ZnSnN2 (R3m); MACE-MPA-0 (machine-learned potential); unit cell volume (hexagonal axes, 12 atoms) 169.2 Å³; volume per atom 14.10 Å³
AlIn3Ge4O14 (R-3m); TM; volume of the unit cell (hexagonal axes, 66 atoms) 682.0 Å³
Rb2Au3 (Immm); DFT (r2SCAN); conventional cell volume 291.6 Å³; number of atoms in the cell 10
CuAu-ordered AlGaAs2; GFN1-xTB (tight binding); conventional cell volume 91.23 Å³; number of atoms in the cell 4